Simulation summary

When C11H19N3O6 [No. 2] is calculated with r2SCAN+rVV10, the Bader volume averaged over C sites is 8.5 Å³, the Bader volume averaged over H sites is 4.4 Å³, the Bader volume averaged over O sites is 17.8 Å³ and the Bader volume averaged over N sites is 12.1 Å³.
When Zn2TeS [P-4m2] is calculated with DFT-r2SCAN (remark: signs depend on the cell's orientation), the e15 is -0.03 C/m² and the e31 is -0.05 C/m².
When B20 ruthenium monosilicide is calculated with DFT-r2SCAN, the bulk modulus B is 222 GPa.
We ran DFT-HSE06 on SnN2F4 [No. 2] and found that its calculated minimum direct energy gap is 6.52 eV, its calculated band gap in the presence of spin-orbit coupling is 6.03 eV and its calculated smallest same-k valence-to-conduction gap with SOC is 6.53 eV.
When Cd2HgTe3 [No. 156] is calculated with DFT-r2SCAN, the minimum optical phonon frequency ω_min at the Γ point (imaginary modes negative) is 20.94 cm^-1, the mean phonon thermal conductivity κph at a temperature of 300 K is 1.799 W m-1 K-1, the lattice thermal conductivity perpendicular to the c axis at 300 K is 1.885 W m-1 K-1, the lattice contribution to the c-axis thermal conductivity at 300 K is 1.627 W m-1 K-1 and the directionally averaged lattice thermal conductivity at 300 K without isotope scattering is 1.811 W m-1 K-1.
We ran r2SCAN+rVV10 on Sr2ZnAs2 [No. 187] and found that its Bader volume averaged over Sr sites is 20.3 Å³, its Bader volume averaged over Zn sites is 19.0 Å³ and its Bader volume averaged over As sites is 38.2 Å³.
We ran HSEsol on GdTl9Te6 [No. 87] (remark: doubtful) and found that its calculated widest band gap in the vicinity of the Fermi level is 0.538 eV and its calculated energy separation between the highest filled and lowest empty states is 0.538 eV.
We ran DFT-r2SCAN on the Y3RhSi3(010) surface [No. 12] (top layer Y3RhSi3, then Y3RhSi3) and found that its mean in-plane tensile surface stress is 1.3 N/m.